Computed values

crystal; space group; theory; result
hexagonal cesium scandium sulfide (CsScS2); P6_3/mmc, #194; HISS; volume of the unit cell (Z = 2) 204.6 Å³
As2OSeS; C2/m; rev-vdW-DF2; unit cell volume (20 atoms) 398.0 Å³
Rb2FeO3; Fmmm; r2SCAN+U; "volume of the unit cell (48 atoms) 986.9 Å³; volume per atom 20.56 Å³"
Sc4NiIr2Zn; R-3m; DFT-r2SCAN; "volume of the conventional unit cell (hexagonal axes) 402.0 Å³; number of atoms in the cell 24; volume per atom 16.75 Å³"
cubic nickel cobalt selenide (NiCo2Se4); Fd-3m, #227; DFT-r2SCAN; cell volume (Z = 8) 947.7 Å³
Mg4PtPd2Ag; R-3m; DFT-r2SCAN; volume of the conventional unit cell (hexagonal axes, 24 atoms) 387.4 Å³
hexagonal lanthanum rhodium platinum phosphide (La2RhPtP2); P-6m2, #187; DFT-r2SCAN; "unit cell volume 125.6 Å³; number of atoms in the cell 6"
mohite (dicopper tin trisulfide); -; PET-OMAD-S (machine-learned potential); cell volume V (24 atoms) 468.4 Å³
K3AuO; Pm-3m; DFT-r2SCAN; "volume of the unit cell 142.9 Å³; number of formula units Z 1"
tetragonal intermetallic VMo8; I4/mmm, #139; r2SCAN+SOC; "unit-cell volume 276.6 Å³; number of formula units Z 2"
CoNi3Ga4; Im-3m; DFT-r2SCAN; unit-cell volume (Z = 2) 191.0 Å³
tetragonal intermetallic HfTiCu; P4/nmm, #129; DFT-r2SCAN; "unit cell volume 100.9 Å³; number of formula units Z 2"
hexagonal Ge2AsP; P6_3mc, #186; r2SCAN+rVV10; "unit cell volume 185.5 Å³; number of formula units Z 2; volume per atom 23.19 Å³"
MoNi2Cu; P4/mmm; DFT-r2SCAN; "unit cell volume (Z = 1) 47.68 Å³; volume per atom 11.92 Å³"
tetragonal magnesium zinc oxide (MgZn2O3); I-4m2, #119; PET-MAD-S 1.6 (machine-learned potential); "volume of the unit cell 141.7 Å³; number of atoms in the cell 12"
cubic titanium gallium nitride (Ti3GaN4); Pm-3m, #221; PET-OMAD-S (machine-learned potential); "unit cell volume 74.91 Å³; number of formula units Z 1"
cubic tricesium hexafluoroscandate; Fm-3m, #225; PET-MAD-S 1.6 (machine-learned potential); unit cell volume (40 atoms) 885.9 Å³
Li5Cl4Br; I4/mmm; PBE+D3(BJ); "cell volume 335.8 Å³; number of atoms in the cell 20; volume per atom 16.79 Å³"
sulvanite copper niobium selenide; -; MS2; "unit-cell volume 177.1 Å³; number of formula units Z 1"
orthorhombic HfNbVTiO8; Pmmm, #47; DFT-PBEsol; "unit cell volume (12 atoms) 133.1 Å³; volume per atom 11.09 Å³"
triclinic aluminum indium tungsten oxide (Al5InWO12); P1, #1; DFT-PBE; "volume of the conventional unit cell (Z = 1) 189.1 Å³; volume per atom 9.954 Å³"
orthorhombic ruthenium monosilicide; Cmcm, #63; DFT-r2SCAN; "unit cell volume 104.6 Å³; number of formula units Z 4; volume per atom 13.08 Å³"
Pb2AlTaO6; Fm-3m; DFT-PBEsol; "volume of the conventional unit cell 480.1 Å³; number of formula units Z 4"
monoclinic yttrium lutetium niobium oxide (YLuNb2O8); C2, #5; DFT-r2SCAN; "unit cell volume 290.0 Å³; number of formula units Z 2; volume per atom 12.08 Å³"